Computed values

Formula & Space group & System & Method & Remark & Result \\
\hline
orthorhombic UHf4N6 & Cmcm & - & DFT-r2SCAN & - & magnetization M 0.00 Bohr magnetons per atom \\
orthorhombic Y2ZnTe & Cmcm & - & r2SCAN+rVV10 & - & G-modulus 34.1 GPa; elastic modulus (E) 86.9 GPa; ν 0.28; mass per unit volume 5.86 g/cc; inverse volume compressibility 64.7 GPa; Ranganathan–Ostoja-Starzewski anisotropy index 1.3 \\
rhombohedral Ga4Al3P2As5 & R3m & - & DFT-r2SCAN & - & electron effective mass m* 0.12 mₑ \\
Fe3Co2Pt & P-3m1 & - & MACE-MPA-0 (machine-learned potential) & - & frequency of the lowest Γ-point optical mode (negative values denote imaginary frequencies) 118.7 cm⁻¹ \\
tetragonal B7N5P2 & I-4m2 & at 5 GPa & TASK & - & calculated band gap 0.91 eV \\
NaFeF3 & Cmcm & - & r2SCAN+U & - & magnetization M 0.00 Bohr magnetons per atom \\
rhombohedral manganese(II) carbodiimide & R-3m & - & r2SCAN+SOC & - & anisotropy constant K -0.87 MJ/m³; MAE -0.25 meV per magnetic atom \\
ZnIn2GeN4 & I-42m & - & HSE06+SOC & - & undoped conductivity σ along lattice vector a divided by scattering time τ at 900 K 0.00064 ×10¹⁸ per Ω m s; undoped electrical conductivity over relaxation time along the c axis at 900 K 0.00062 ×10¹⁸ per Ω m s \\
triclinic KYIn2I5Cl & P1 & - & DFT (LDA) & doubtful: it includes the strain energy of another functional's geometry & enthalpy of formation -1.35 eV per atom \\
tetragonal AgAl3As2Te2 & P-4m2 & - & r2SCAN+rVV10 & - & G-modulus 25 GPa; elastic modulus (E) 66 GPa \\
orthorhombic BaHfSe3 & Pnma & start: r²SCAN & GW (G₀W₀@r2SCAN) & - & calculated band gap 1.44 eV \\
tetragonal NaCeSe4 & P4/nbm & - & r2SCAN+rVV10 & - & electric field gradient Vzz at Na 0.086 ×10²¹ V/m²; quadrupole asymmetry parameter for sodium 0.00; absolute value of eQV_zz/h at the sodium nucleus 0.217 MHz; highest-frequency Na NQR line 0.109 MHz; electric field gradient Vzz at Se 53.4 ×10²¹ V/m²; quadrupole asymmetry parameter for selenium 0.10 \\
orthorhombic MgZnHfO4 & Imma & at 600 K & DFT-r2SCAN & - & frequency below which phonons contribute 50% of κL in 100 nm grains 74 cm⁻¹; frequency below which phonons contribute 90% of κL in 100 nm grains 235 cm⁻¹ \\
monoclinic Na2Sb4O7 & C2/c & - & DFT-r2SCAN & - & Fröhlich coupling constant α for electrons 4.01; electron polaron binding energy 177 meV; electron effective mass including polaronic renormalisation 2.7 mₑ; Fröhlich coupling constant α for holes 4.86; binding energy of the hole polaron 217 meV; polaronic hole mass 5.8 mₑ \\
triclinic FeB2O4 & P-1 & - & r2SCAN+U & - & electric field gradient Vzz at Fe 17.3 ×10²¹ V/m²; quadrupole asymmetry parameter for iron 0.39 \\
tetragonal Rh2CuSi & P4/mmm & - & DFT-r2SCAN & - & electric field gradient Vzz at Si -1.36 ×10²¹ V/m²; quadrupole asymmetry parameter for silicon 0.00 \\
monoclinic K5BaNbAs4 & Cc & - & r2SCAN+rVV10 & - & minimum niobium–arsenic bond distance d_min 2.48 Å; minimum barium–arsenic bond distance d_min 3.30 Å; minimum potassium–arsenic bond distance d_min 3.30 Å \\
monoclinic C6H4Cl2MnN2 & P2_1/c & - & r2SCAN+rVV10 shifted to the HSE06 gap & - & long-wavelength index of refraction 1.71; electronic contribution to the dielectric constant 2.94; index of refraction at 589 nm 1.75; double refraction at long wavelengths 0.314; birefringence value (Δn) at λ = 589 nm 0.346; Abbe number 28 \\
cubic Li8Cu3HgGe4 & P-43m & - & r2SCAN+rVV10 & - & transparency bandwidth above the lowest plasmon energy 0.00 eV; width of the photon-energy range with indefinite permittivity 0.00 eV; CIELAB chroma C*ab 37; color coordinate L* 50; redness (a*) 32; b* value -18 \\
hexagonal V5Ge3 & P6_3/mcm & (0001) face, terminated by a half layer of V over V3Ge3 & DFT-r2SCAN & - & perpendicular relaxation of the outermost vanadium atoms away from the slab's central plane -0.12 Å \\
monoclinic Ca2Au2Al & C2/c & - & DFT-r2SCAN & - & Ca 3d partial density of states at the Fermi level per eV per Ca atom 0.45; Au 5d partial density of states at the Fermi level per eV per Au atom 0.095; Al 3p partial density of states at the Fermi level per eV per Al atom 0.85 \\
hexagonal TiCuAl & P-62m & - & DFT-r2SCAN & - & CIE 1976 lightness 79; a* 0.00; colour coordinate b* 4; metric chroma C*ab 4 \\
CsTi2Br7 & P21/m & - & DFT-HSE06 & - & largest sphere-integrated Ti moment magnitude 0.83 Bohr magnetons \\
monoclinic Tl2CeBr2Cl4 & C2/m & - & r2SCAN+rVV10 & - & effective mass of holes in the b direction 1.3 mₑ; valence-band hole effective mass at an angle of 3° to the reciprocal axis a* 2.3 mₑ; hole effective mass at 3° from the c axis 8.0 mₑ \\